DFT results

Within r2SCAN + spin-orbit coupling, BiInSe3 in Cmc21 (remark: The undoped crystal's own electrons and holes change the coefficient by 10 μV/K or more up to 10¹⁸ per cm³ at 900 K, and the second set's often at heavier doping and lower temperature too. Those values hang on the gap, and on giving electrons and holes the same relaxation time. r2SCAN usually makes a gap too narrow. HSE06 gives these bands a gap of 1.15 eV) is found to have an intrinsic Seebeck coefficient along the a axis at 600 K of -262 uV/K, an intrinsic Seebeck coefficient along the a axis at 900 K of -157 uV/K, an undoped b-axis Seebeck coefficient at 600 K of -568 uV/K, an undoped b-axis Seebeck coefficient at 900 K of -368 uV/K and an intrinsic c-axis thermopower at 900 K of -159 uV/K.
β-silver bismuth diselenide was studied in HSE06 + spin-orbit coupling, where its intrinsic Seebeck coefficient along the a axis at room temperature equals -5 uV/K, its intrinsic Seebeck coefficient along the a axis at 600 K equals 34 uV/K, its intrinsic Seebeck coefficient along the a axis at 900 K equals 60 uV/K, its intrinsic c-axis thermopower at room temperature equals 574 uV/K, its intrinsic c-axis thermopower at 600 K equals 475 uV/K and its intrinsic c-axis thermopower at 900 K equals 393 uV/K.
AuPSr₂ in P2₁/m, monoclinic was studied in r2SCAN + spin-orbit coupling (remark: The undoped crystal's own electrons and holes change the coefficient by 10 μV/K or more up to 10¹⁹ per cm³ at 900 K, and the second set's often at heavier doping and lower temperature too. Those values hang on the gap, and on giving electrons and holes the same relaxation time. r2SCAN usually makes a gap too narrow. HSE06 gives these bands a gap of 1.18 eV), where its Seebeck coefficient α (undoped, direction of maximum σ, T = 600 K) equals -637 uV/K, its Seebeck coefficient α (undoped, direction of maximum σ, T = 900 K) equals -463 uV/K, its thermoelectric power of the undoped crystal along its second-best conducting axis at 600 K equals 98 uV/K, its thermoelectric power of the undoped crystal along its second-best conducting axis at 900 K equals 133 uV/K, its Seebeck coeff. (intrinsic, 3rd most conductive direction, 600 K) equals 128 uV/K and its Seebeck coeff. (intrinsic, 3rd most conductive direction, 900 K) equals 11 uV/K.
Within r2SCAN + spin-orbit coupling, MoO₆Rh₂ in P4₂/mnm, tetragonal (remark: The undoped crystal's own electrons and holes change the coefficient by 10 μV/K or more up to 10²¹ per cm³ at 300 K, up to 10²¹ at 600 K and up to 10²¹ at 900 K, and the second set's often at heavier doping and lower temperature too. Those values, of which some even have their sign reversed, hang on the overlap, and on giving electrons and holes the same relaxation time. r2SCAN can close a real gap. HSE06 gives these bands a gap of 0.63 eV) is found to have an intrinsic S at room temperature of 29 uV/K, an intrinsic S at 600 K of -6 uV/K and an intrinsic S at 900 K of -31 uV/K.